First-principles data

| Crystal | Symmetry | Theory | Result |
|---|---|---|---|
| K3TbCl6 | R3 | r²SCAN | unit cell volume (hexagonal axes, Z = 3) 985.5 Å³; volume per atom 32.85 Å³ |
| CuPt-ordered Ga2PAs | R3m | PET-OMAD-S (machine-learned potential) | unit cell volume (hexagonal axes, 12 atoms) 256.5 Å³ |
| MgZn2S3 | P63mc | GGA-PBEsol | unit cell volume 243.6 Å³; number of formula units Z 2 |
| Li2MgIr3Ni3Ga3 | Imm2 | r²SCAN | unit cell volume (Z = 2) 300.5 Å³ |
| HfRh3B | Pm-3m | r²SCAN | unit cell volume (Z = 1) 68.75 Å³ |
| Yb5Si4 | Pnma | r²SCAN | unit cell volume 837.0 Å³; number of atoms in the cell 36 |
| CsRb2ScI6 | R3 | r²SCAN+rVV10 | unit cell volume (hexagonal axes, 30 atoms) 1472 Å³; volume per atom 49.06 Å³ |
| Cs3KF4 | Pm-3m | GGA-PBEsol | unit cell volume 199.4 Å³; number of formula units Z 1; volume per atom 24.93 Å³ |
| Ta3Ni2Zn | Fd-3m | GGA-PBE | unit cell volume 1429 Å³; number of atoms in the cell 96; volume per atom 14.89 Å³ |
| MgZn2S2Se | P3m1 | SevenNet-0 (machine-learned potential) | unit cell volume (Z = 1) 133.6 Å³; volume per atom 22.27 Å³ |
| Sr3Ir4Sn4 | I-43m | r²SCAN | unit cell volume 533.9 Å³; number of atoms in the cell 22 |
| Sr2Ir2Ga2B | C2/m | r²SCAN | unit cell volume 293.7 Å³; number of atoms in the cell 14; volume per atom 20.98 Å³ |
| Ga4PAsSb2 | P3m1 | GGA-PBEsol | unit cell volume 199.2 Å³; number of atoms in the cell 8 |
| Ba3CaIr2O9 | P-3m1 | r²SCAN | unit cell volume (Z = 1) 210.6 Å³ |
| Ga4NP3 | P3m1 | GGA-PBEsol | unit cell volume 142.6 Å³; number of formula units Z 1 |
| SnCo3Ge2 | P6/mmm | MACE-MPA-0 (machine-learned potential) | unit cell volume 87.48 Å³; number of atoms in the cell 6; volume per atom 14.58 Å³ |
| Ag2ScAlSe4 | Pmn2_1 | r²SCAN+rVV10 | unit cell volume 409.4 Å³; number of formula units Z 2 |
| Cs2HF | P4/mmm | r²SCAN | unit cell volume 101.4 Å³; number of formula units Z 1; volume per atom 25.34 Å³ |
| CsLuO2 | I-42d | r²SCANh | unit cell volume 361.1 Å³; number of atoms in the cell 16 |
| GeS2 | P4_2/nmc | PBE+D3(BJ) | unit cell volume (6 atoms) 131.8 Å³ |
| ReSSe | P-3m1 | PBE+D3(BJ) | unit cell volume 107.5 Å³; number of atoms in the cell 6 |
| Pb2MnWO6 | Fm-3m | r²SCAN+U | unit cell volume 531.6 Å³; number of formula units Z 4 |
| VNb2 | I4/mmm | r²SCAN | unit cell volume (Z = 2) 98.77 Å³ |
| LaHfPd2 | P4/mmm | r²SCAN+SOC | unit cell volume 84.64 Å³; number of atoms in the cell 4 |
| Sr2Sb2O2Se3 | C2/c | r²SCAN | unit cell volume (Z = 4) 902.9 Å³ |
| TaTe2 | P6_3/mmc | r²SCAN+rVV10 | unit cell volume (Z = 4) 326.9 Å³ |
| K4Y3BiO8 | R-3m | r²SCAN | unit cell volume (hexagonal axes, Z = 3) 784.8 Å³ |
| Sr2ScRuO6 | P-1 | SevenNet-0 (machine-learned potential) | unit cell volume 130.6 Å³; number of formula units Z 1; volume per atom 13.06 Å³ |
| Cs2FeAlO4 | Pmn2_1 | GGA-PBE | unit cell volume (16 atoms) 295.2 Å³; volume per atom 18.45 Å³ |
| cubic SrTiO3 | - | GGA-PBEsol | unit cell volume 59.13 Å³; number of formula units Z 1 |
| ZrNbCrC | P-6m2 | PET-OMat-S (machine-learned potential) | unit cell volume (Z = 2) 117.1 Å³; volume per atom 14.64 Å³ |
| SrMnSb2 | P4/nmm | r²SCAN | unit cell volume (Z = 2) 227.8 Å³ |